amorphous Ta38Ni26B22W14 by r2SCAN (remark: a learned potential made the glass) => harmonic heat capacity (100 K) 0.119 J/(g K), harmonic heat capacity (150 K) 0.152 J/(g K), harmonic heat capacity (200 K) 0.172 J/(g K), harmonic heat capacity (250 K) 0.184 J/(g K), harmonic heat capacity (300 K) 0.193 J/(g K), harmonic heat capacity (400 K) 0.204 J/(g K)
monoclinic PbSn4Te5 (space group No. 12) by r2SCAN (remark: doubtful: the gap is so narrow that the bands may be inverted) => mean electron effective mass 0.12 m_e
monoclinic Y6GaP2S3 (space group No. 12) by r2SCAN => states at the Fermi level 0.25 per eV per atom
trigonal AgScS2 (space group No. 164), S self-interstitial by HSE06 => transition level above valence band (+1/0) 0.18 eV, transition level below conduction band (+1/0) 1.76 eV, transition level above valence band (0/-2) 1.86 eV, transition level below conduction band (0/-2) 0.08 eV
tetragonal SmZn12 (space group No. 139) by r2SCAN => shear modulus 61.3 GPa, Young's modulus 151 GPa, Poisson ratio 0.23, density 7.83 g/cm³, hydrostatic bulk modulus 93.8 GPa, universal anisotropy index 0.18
zavaritskite (BiOF) by r2SCAN => electrons per atom (filled shells, Bi 6s) 1.8, band centre from the valence band top (filled shells, Bi 6s) -7.79 eV, electrons per atom (filled shells, Bi 6p) 1.2, band centre from the valence band top (filled shells, Bi 6p) -3.69 eV, electrons per atom (filled shells, O 2p) 5.0, band centre from the valence band top (filled shells, O 2p) -2.18 eV
orthorhombic Y4SnSe2 (space group No. 63) by r²SCAN+rVV10 => states at the Fermi level per eV per atom of its element (Y 4d) 0.93, states at the Fermi level per eV per atom of its element (Sn 5s) 0.007, states at the Fermi level per eV per atom of its element (Sn 5p) 0.12, states at the Fermi level per eV per atom of its element (Se 4p) 0.064
rhombohedral Bi2ZnZrO6 (space group No. 146), F-on-O substitution, 9b site (0.1, 0.73, 0.28), under growth conditions most favorable to the defect by r²SCAN with HSE06 band edges (remark: further charges may be stable) => formation energy with Fermi level in mid gap 0.01 eV
hexagonal Cs2AgAuTe2 (space group No. 187), -0.5% uniaxial strain parallel to [0001] by r2SCAN => lattice constant a 4.800 Å, lattice constant c 11.19 Å, density 6.144 g/cm³, mean distance to the nearest neighbour 3.159 Å, shortest distance from Te to its first shell of neighbours 2.771 Å, longest distance from Te to its first shell of neighbours 2.771 Å
monoclinic AgInMo2O8 (space group No. 5) by r2SCAN => net magnetic moment 0.00 μB/atom
tetragonal Sc5MgCo4 (space group No. 123) by r2SCAN => bulk modulus 79 GPa
α-Sr3(PO4)2 (space group No. 166), O self-interstitial by r²SCAN with HSE06 band edges (remark: further charges may be stable) => transition level above valence band (+2/+1) 0.31 eV, transition level below conduction band (+2/+1) 7.13 eV, transition level above valence band (+1/0) 1.32 eV, transition level below conduction band (+1/0) 6.12 eV, transition level above valence band (0/-2) 3.40 eV, transition level below conduction band (0/-2) 4.04 eV